{"compound": "As₃Ca₃Mg₆NSb₂", "space_group": "P31m, #157", "method": "DFT-PBEsol", "hole mass (harmonic mean over directions) [m_e]": 0.326}